First-principles data

L12 AuPd3 | hybrid DFT (HSE06) | unit cell volume 62.30 Å³ | number of atoms in the cell 4 | volume per atom 15.57 Å³
ScPdNi4 (F-43m, no. 216) | PET-OMat-S (machine-learned potential) | unit cell volume 310.6 Å³ | number of formula units Z 4